{"compound": "CaCu5-type lanthanum pentanickel", "method": "revTPSS", "spin moment of Ni [μB]": 0.39}